Compound  Space group  Theory  Result
hexagonal Sr(10-10) grown on orthorhombic antiperovskite Sr3SiO(010)  -  r²SCAN+rVV10  minimum distance across the interface d_min 2.31 angstrom; interfacial dipole energy 0.657 eV
Y4CTe2Se  P2/m  r2SCAN  incompressibility 77 GPa
CePd3In2  Pnma  r2SCAN  interband part of Im ε(ω) at a photon energy of 3 eV 14; interband part of Im ε(ω) at a photon energy of 5 eV 7.3
LiZnAsO4·H2O  Pna21  r2SCAN  B/G ratio 1.71; longitudinal wave velocity 4.40 km s⁻¹; transverse elastic wave velocity vt 2.52 km s⁻¹; mean sound velocity vm 2.80 km s⁻¹; Debye characteristic temperature 369 K; minimum lattice thermal conductivity κ_min 1.0 W m-1 K-1